DFT results

Calculations on gittinsite (CaZrSi2O7) with HSE06, on the structure from r²SCAN+rVV10 yield a HSE06 electronic dielectric constant of 3.05.

Calculations on Na2ZnO2 [P21/c] with HSE06, on the structure from r²SCAN yield a HSE06 electronic dielectric constant of 3.01.